First-principles data

* AgTl₂TaO₄ in #8: N12 cell volume 305.4 Å³, number of formula units Z 2
* calcium chloride iodide (CaICl) in #198: r2SCAN cell volume 382.6 Å³, number of atoms in the cell 12
* scheelite strontium tungstate: PBEsol cell volume 347.7 Å³, number of atoms in the cell 24
* KCaNb₂O₆ in #65: r²SCAN+rVV10 cell volume (Z = 2) 251.0 Å³
* Zn₂Al₃InO₈ in #166: MACE-MPA-0 (machine-learned potential) cell volume (hexagonal axes) 447.5 Å³, number of atoms in the cell 42
* Nb₄Al₂CN in #164: LDA cell volume (8 atoms) 110.5 Å³
* SrSnMoO₆ in #149: PBE cell volume 134.2 Å³, number of atoms in the cell 9
* Bi2STe2 in R3m: PBE+D3(BJ) cell volume (hexagonal axes, Z = 3) 458.0 Å³
* rhombohedral CsGeCl3 in R3m: BEEF-vdW cell volume (hexagonal axes, 15 atoms) 532.0 Å³
* TmCo₄C in #191: PBE cell volume (12 atoms) 142.3 Å³
* Rh₂WO₆ in #136: r2SCAN cell volume (18 atoms) 194.0 Å³, volume per atom 10.78 Å³
* Sr₆PN₂Cl₃ in #12: r²SCAN+rVV10 cell volume (24 atoms) 598.8 Å³
* barium stannate (BaSnO₃) in #167: SevenNet-0 (machine-learned potential) (remark: doubtful) cell volume (hexagonal axes) 440.6 Å³, number of atoms in the cell 30
* SrMg₃O₄ in #65: r2SCAN cell volume 181.3 Å³, number of formula units Z 2, volume per atom 11.33 Å³
* Li2CrO3 in C2/c: r²SCAN+U cell volume 237.1 Å³, number of formula units Z 4, volume per atom 9.880 Å³
* inverse Heusler Fe₂CoGa: LAK cell volume (Z = 4) 202.6 Å³
* TiTaGe2Si2 in C2: SevenNet-0 (machine-learned potential) cell volume (Z = 2) 185.2 Å³, volume per atom 15.43 Å³
* Rb₂P₂MnS₆ in #14: MACE-MPA-0 (machine-learned potential) cell volume (22 atoms) 603.2 Å³
* RuTl₃ in #136: PBEsol cell volume 376.7 Å³, number of formula units Z 4, volume per atom 23.55 Å³
* Ta5VSi4 in P4/m: PBEsol cell volume 150.8 Å³, number of formula units Z 1
* IrO2 in P42/mnm: PBE+D3 cell volume 64.32 Å³, number of formula units Z 2
* wurtzite GaN in P63mc: PBE+D3 cell volume (Z = 2) 47.90 Å³
* Pt₈Pb in #139: PBEsol cell volume 283.9 Å³, number of atoms in the cell 18
* HfNbTe4 in P2/m: rev-vdW-DF2 cell volume (Z = 1) 166.8 Å³, volume per atom 27.80 Å³